Calculated properties

formula  space group  case  functional  remark  result
calcium vanadium oxide Ca2VO3  P-3m1, #164  -  DFT-HSE06  -  maximum on-site magnetic moment 2.23 μ_B; μ0M 0.00 T; energy gain of the FM state over the most stable alternative spin configuration -101 meV per magnetic atom
strontium rhodium phosphide SrRh2P2  I4/mmm, #139  -  DFT-r2SCAN  -  superconducting gap parameter Δ 0.35 meV; relative spread of the superconducting gap 71 %; superconducting London penetration depth 57 nm; superconducting coherence length 180 nm; γ (with electron-phonon mass enhancement) 10 mJ/(K² mol of formula units); density of states at the Fermi level for both spins 0.56 per eV per atom
ordered SrAu2In0.5Al1.5  P-4m2, #115  -  DFT-r2SCAN  -  computed bandgap 0.00 eV
Ba3Bi4O  P21/c  -  r2SCAN+rVV10  -  minimum barium–oxygen bond distance d_min 2.46 Å; distance between nearest bismuth atoms 3.04 Å
LaIrSiP  P4/nmm, #129  -  DFT-r2SCAN  -  atomic volume 20.0 Å^3/atom
cadmium beryllium sulfide Cd4BeS5  I-4, #82  interstitial Be, at the allowed chemical potentials that minimize its formation energy  r2SCAN with HSE06 band edges  further charges may be stable  defect formation energy E^f for a mid-gap Fermi level 0.94 eV
Ag2GeS3  Cc, #9  -  DFT-r2SCAN  -  electron m* (∥ c) 0.15 m₀; electron effective mass along [010] 0.19 m₀; effective mass of electrons normal to the (100) plane 0.22 m₀
thallium indium telluride Tl3InTe4  I-42m, #121  temperature: 600, bands: hse06, doping: 20  r2SCAN's bands fitted to HSE06's (with spin-orbit coupling)  -  bandgap of the input band structure (HSE06 with spin-orbit coupling, negative if the bands overlap) 0.28 eV
vanadium nitride V2N  Pnnm, #58  -  PET-OMat-S (machine-learned potential)  -  lowest zone-center optical phonon frequency (negative if imaginary) 187.8 cm^-1
barium fluoride BaF2  P6_3/mmc, #194  -  DFT-r2SCAN  -  ab-plane hole mass 12 m₀; mh* along c 1.4 m₀
ordered Mg0.25Cd0.25Zn0.5Se  I-42m, #121  (102) slab, MgCdZn2Se4-terminated, with MgCdZn2Se4 beneath, from the bulk band edges  DFT-HSE06  -  surface electron affinity (EA) 3.94 eV
TlCaSCl  R3m, #160  -  r2SCAN+rVV10  -  electron density-of-states effective mass 2.6 m₀; conduction band effective density of states Nc at 300 K 1.1e+20 cm^-3; gap to the next-higher conduction band 1.07 eV; hole mass 0.83 m₀; density-of-states mass md* for holes 0.98 m₀; Nv at 300 K 2.4e+19 cm^-3
Ba2Zr7O16  R-3  (0001) surface, ending in 3 O over 3 Zr, from the bulk band edges  DFT-r2SCAN  -  valence band maximum below the vacuum level 6.72 eV
ordered ZrS0.5SeTe0.5  Cm, #8  uniaxial strain ∥ [010]: -1.5%  rVV10  -  lowest zone-center optical phonon frequency (negative if imaginary) 61.43 cm^-1
francium rubidium vanadium fluoride Fr2RbVF6  R-3m, #166  -  r2SCAN+U  -  energy offset ΔE to the next same-spin valence band 0.00 eV
P4_2/mnm MoO2(001) grown on Pmn2_1 AgCd2GaS4(100)  -  -  r2SCAN+rVV10  -  shortest distance across the interface 2.19 Å; interfacial dipole 0.123 eV